First-principles data

Q: What does HSE06 give for CmPO4 in #14?
A: The computed least direct gap is 7.01 eV and the computed band gap with spin-orbit coupling is 6.27 eV.

Task: estimate the r2SCAN result for LaMg5P4 (lanthanum magnesium phosphide) in #164.
Answer: shear modulus 36.7 GPa, Young's modulus 93.4 GPa, Poisson ratio 0.27, density 3.06 g/cm³, hydrostatic bulk modulus 68.7 GPa and universal anisotropy index 0.46

Q: What does r2SCAN give for the zinc-blende cobalt mononitride (111) surface?
A: The surface energy is 1.40 J/m2.

Task: estimate the r2SCAN result for Rb2ScSi4O10F in #87 (for T = 300 K).
Answer: frequency below which heat is carried (90%) 403 cm-1

Q: What does HSE06 give for Al0.25Ga0.75As on (001) GaAs with P substitution for As at the interface (1.56×10¹⁴ atoms/cm²)?
A: The energy relative to the main interface site (in place of As, in the interior of GaAs) is 0.03 eV, the energy relative to the main interface site (in place of As, in the second atomic layer of GaAs) is 0.03 eV, the energy relative to the main interface site (in place of As, in the first atomic layer of Al0.25Ga0.75As) is 0.00 eV and the energy relative to the main interface site (in place of As, in the interior of Al0.25Ga0.75As) is 0.00 eV.

Task: estimate the r2SCAN result for the Hf-V-Ag compound HfVAg in #129.
Answer: volume 17.3 Å³/atom

Task: estimate the HSE06 result for the neutral point defect Se_Te in CdZn2SeTe2 in #21 (24-atom supercell, referenced to the pure elements) (remark: doubtful: it includes the strain energy of another functional's geometry).
Answer: defect formation energy -0.42 eV

Q: What does HSE06 give for TlCrSeO6 in P312?
A: The computed least direct gap is 1.18 eV.

Task: estimate the r2SCAN+rVV10 result for SrTcO4I in #12.
Answer: distance to the next valence band 0.00 eV

Task: estimate the r2SCAN result for Hf2ZrPd4As4 (hafnium zirconium palladium arsenide) in #6.
Answer: shear modulus 55.7 GPa, Young's modulus 147 GPa, Poisson ratio 0.32, density 9.82 g/cm³, hydrostatic bulk modulus 134 GPa and universal anisotropy index 0.24

Task: estimate the r2SCAN result for TbNiAs (terbium nickel arsenide) in #187.
Answer: energy of formation -1.18 eV/atom

Task: estimate the r2SCAN+rVV10 result for the NbN (110) (rock salt type)/Au (111) interface.
Answer: spacing 2.21 Å

Q: What does r2SCAN give for the Ru-Ga-Sn compound Ru4Ga3Sn in #123?
A: The plasma frequency is 6.28 eV, the rms Fermi velocity is 5.14 ×10⁵ m/s, the resistivity times mean free path is 7.93 ×10⁻¹⁶ Ω m², the lowest plasma frequency is 5.73 eV, the highest plasma frequency is 6.53 eV and the resistivity times mean free path along best axis is 7.54 ×10⁻¹⁶ Ω m².

Task: estimate the r2SCAN+rVV10 result for Ca3Bi2O (calcium bismuth oxide) in #63.
Answer: nearest neighbours (Ca–O) 2.16 Å and nearest neighbours (Ca–Bi) 3.31 Å

Q: What does r2SCAN give for the Hf-Zr compound Hf3Zr in #65?
A: The density of states within about 0.2 eV of the Fermi level is 1.387 states/eV per atom, the mean Fermi velocity is 4.299 10⁵ m/s, the Drude plasma energy (mean over directions) is 5.877 eV and the resistivity times mean free path, ρλ (mean over directions) is 7.026 10⁻¹⁶ Ω m².

Q: What does PBEsol+DMFT give for MoVSeTe3 in #12?
A: The largest lasting moment of a d shell in the paramagnet is 0.483 μB, the largest instantaneous moment of a d shell is 1.941 μB and the mass enhancement of the quasiparticles is 1.347.

Q: What does r2SCAN give for K4P2O7 in P63/mmc?
A: The mean Bader basin volume (K) is 20.0 Å³, the mean Bader basin volume (P) is 2.8 Å³ and the mean Bader basin volume (O) is 18.1 Å³.

Task: estimate the r2SCAN result for the La-Au-Ga-Al compound La2Au3GaAl4 in #115.
Answer: phonon-limited resistivity at 300 K 20.0 μΩ cm

Q: What does r2SCAN+rVV10 give for HgGa2Se2 in R-3m (remark: At 298 K the displacement of Hg is too large for harmonic theory to hold)?
A: The mean phonon frequency (Hg) is 20 cm-1, the mean phonon frequency (Ga) is 175 cm-1 and the mean phonon frequency (Se) is 153 cm-1.

Q: What does r2SCAN+rVV10 give for the (110) face of La-Pt-Bi compound La3Pt3Bi4 in #220 (terminated by 2 Bi over LaPt and, on the other side, terminated by LaPt over Bi)?
A: The mean surface energy is 1.06 J/m² and the mean tensile surface stress averaged over directions is 0.7 N/m.

Q: What does HSE06 with spin–orbit coupling give for electrons as charge carriers in barium zinc oxysulfide in #63?
A: The highest power factor over relaxation time (300 K) is 3.4 ×10¹⁰ W/(m K² s), the highest power factor over relaxation time (600 K) is 12 ×10¹⁰ W/(m K² s) and the highest power factor over relaxation time (900 K) is 23 ×10¹⁰ W/(m K² s).

Q: What does r2SCAN give for HoAlGe (holmium aluminum germanide) in #63?
A: The elastic constant (C44) is 56.0 GPa, the elastic constant (C55) is 48.5 GPa and the elastic constant (C66) is 87.1 GPa.

Q: What does HSE06+D3 give for an ultrathin sheet of cadmium(II) bromide in #166 (1-layer)?
A: The mean distance to the nearest neighbour is 2.795 Å, the height between the outermost atoms is 3.123 Å and the lattice constant a is 4.015 Å.

Task: estimate the MACE-MPA-0 (machine-learned potential) result for CaHfGeO5 in #15 ((001) plane strained biaxially by +2%).
Answer: volume 14.1 Å³/atom